La2VO5 (P2_1) by r²SCAN+U → E_f -3.38 eV per atom
ZnHfN2 (R-3m) by PET-OMat-S (machine-learned potential) → E_f -0.98 eV per atom
BiTlSe3 (R3m) by rVV10 → E_f -0.23 eV per atom
TlNiCl3 (P6_3/mmc) by r²SCAN+U → E_f -1.11 eV per atom
Na3Cu(NO3)(P2O7)·3H2O (P2_1/m) by r2SCAN → E_f -1.56 eV per atom
AgBC4N4 (P-43m) by WC → E_f 0.34 eV per atom
SrY3Te4 (R3m) by r²SCAN+rVV10 → E_f -1.64 eV per atom
SrB2S4 (Cccm) by BEEF-vdW → E_f -1.04 eV per atom
NaAgCd2In2S6 (Pm), (1,1) superlattice by PET-OMat-S (machine-learned potential) → E_f -0.64 eV per atom
TiRu3 (Pm-3m) by LDA → E_f -0.20 eV per atom
La4PtN2Te2 (C2/m) by r²SCAN+rVV10 → E_f -1.68 eV per atom
MnFeCo2Pd6 (P21/m) by HSE06 (remark: doubtful: it includes the strain energy of another functional's geometry) → E_f -0.39 eV per atom
CaTaNbIr2 (I-4m2) by r2SCAN → E_f -0.58 eV per atom
Sc2Au3Ag (P4mm) by r2SCAN → E_f -0.76 eV per atom
Ag2CoBr4 (I-42m) by BEEF-vdW → E_f -0.53 eV per atom
Bi4P4Se8TeS3 (Pm) by PET-MAD-S 1.6+D3(BJ) (machine-learned potential) → E_f -0.17 eV per atom
RhIrCuGa (F-43m) by r2SCAN → E_f -0.29 eV per atom
Ag12Cd5Sn5TcSiTe12Se12 (C2) by r²SCAN+rVV10 → E_f -0.23 eV per atom
Nb2B (I4/mcm) by r2SCAN → E_f -0.50 eV per atom
Zr6PtBi2 (P-62m) by r2SCAN → E_f -0.61 eV per atom
Cs2PtF6 (P-3m1) by r2SCAN → E_f -2.40 eV per atom
Li3AgCl4 (I-42m) by RPA@r²SCAN → E_f -1.70 eV per atom
Cu6Zn8Al (R-3) by r2SCAN → E_f -0.07 eV per atom
LiTlS (P4/nmm) by PBEsol → E_f -0.80 eV per atom